Computed values

At the DFT-PBE level, Al2GaN3 (Cm) shows a volume of the unit cell of 264.8 Å³ and a number of formula units Z of 4. According to BEEF-vdW, FeCoAl (I4mm) has a volume of the unit cell (6 atoms) of 71.99 Å³. At the SevenNet-0 (machine-learned potential) level, HfZrSn2O8 (I-4) shows a volume of the unit cell of 282.8 Å³ and a number of formula units Z of 2. According to DFT-PBEsol, Pd1 Pt3 Se1 Te7 (P1) has a volume of the unit cell of 278.2 Å³ and a number of atoms in the cell of 12. At the WC level, Br1 I2 Na3 (P-3m1) shows a volume of the unit cell (6 atoms) of 185.7 Å³. According to PET-OMat-S (machine-learned potential), Al3 As2 Ga1 P2 (P-4m2) has a volume of the unit cell of 177.4 Å³ and a number of formula units Z of 1. At the DFT-PBEsol level, Br3 Ca1 Mg1 P1 Sn1 (Pmmm) shows a volume of the unit cell (Z = 1) of 188.8 Å³. According to DFT-PBEsol, Ca2 La1 O6 Ta1 (R-3) has a volume of the unit cell (hexagonal axes) of 427.3 Å³ and a number of atoms in the cell of 30. According to DFT-HSE06, Ga6 Hf1 La3 Sc2 (Cmmm) has a volume of the unit cell (24 atoms) of 537.6 Å³ and a volume per atom of 22.40 Å³. According to DFT-r2SCAN, C3 Lu3 Sc1 (Cc) has a volume of the unit cell of 422.6 Å³, a number of formula units Z of 4 and a volume per atom of 15.09 Å³. At the PBEsol+SOC level, In1 Pd3 (Pm-3m) shows a volume of the unit cell of 62.57 Å³, a number of formula units Z of 1 and a volume per atom of 15.64 Å³. According to DFT-PBEsol, Ag3 Co6 Rh1 (P3m1) has a volume of the unit cell (10 atoms) of 127.7 Å³. At the MACE-MPA-0+D3(BJ) (machine-learned potential) level, Li2H6S3O (Cm) shows a volume of the unit cell of 313.4 Å³ and a number of atoms in the cell of 24. According to PET-OMat-S+D3(BJ) (machine-learned potential), Ga8 S3 Se1 Te4 (P3m1) has a volume of the unit cell of 416.8 Å³ and a number of formula units Z of 1. At the DFT-PBE level, Ge1 Pd1 Pt1 Si1 (Pmn21) shows a volume of the unit cell (8 atoms) of 128.0 Å³. According to DFT-r2SCAN, NbW5Mo4 (P4/mmm) has a volume of the unit cell (Z = 1) of 159.8 Å³. According to DFT-r2SCAN, Co1 Si3 Th1 (I4mm) has a volume of the unit cell (10 atoms) of 163.2 Å³. At the DFT-HSE06 level, Al1 C2 Ru6 Zr1 (Fm-3m) shows a volume of the unit cell of 514.4 Å³, a number of atoms in the cell of 40 and a volume per atom of 12.86 Å³. According to DFT-r2SCAN, O6 Sr3 W1 (P21/c) has a volume of the unit cell of 295.0 Å³ and a number of atoms in the cell of 20. According to PBE+D3(BJ), Hf1 S1 Se3 Sn1 (P3m1) has a volume of the unit cell (6 atoms) of 144.8 Å³ and a volume per atom of 24.13 Å³. At the DFT-HSE06 level, Al2 Ru1 Sr1 (Cmcm) shows a volume of the unit cell (Z = 4) of 353.0 Å³. According to PET-OMAD-S+D3(BJ) (machine-learned potential), ordered Ta1.5Nb0.5O5 (Amm2) has a volume of the unit cell of 472.9 Å³ and a number of atoms in the cell of 28. At the DFT-r2SCAN level, Cs2Ca2P6O18·2H2O (P21/c) shows a volume of the unit cell (68 atoms) of 987.4 Å³ and a volume per atom of 14.52 Å³. At the r2SCAN+U level, Ba1 Cr1 F8 In2 (P-1) shows a volume of the unit cell (Z = 1) of 194.2 Å³. According to MACE-MPA-0 (machine-learned potential), Ga2 Mn2 Y1 (I4/mmm) (remark: not the ground state) has a volume of the unit cell (Z = 2) of 178.1 Å³. At the DFT (LDA) level, Ru1 S2 (P42/mnm) shows a volume of the unit cell (6 atoms) of 99.86 Å³. According to DFT-PBE, Ba4 Bi1 Sb1 (I4mm) has a volume of the unit cell of 545.8 Å³ and a number of formula units Z of 2. At the TPSS level, hcp Hf shows a volume of the unit cell (2 atoms) of 43.91 Å³. At the DFT-r2SCAN level, Au4 Hf1 Zn1 (P-1) shows a volume of the unit cell (Z = 1) of 104.8 Å³. At the DFT-r2SCAN level, Mg1 Rh1 Si2 (Cmcm) shows a volume of the unit cell of 241.5 Å³ and a number of formula units Z of 4. According to r2SCAN+rVV10, La3SnSi (Cmmm) has a volume of the unit cell of 615.0 Å³ and a number of atoms in the cell of 20. According to DFT-PBEsol, VSnO4 (Cmmm) has a volume of the unit cell (12 atoms) of 131.5 Å³.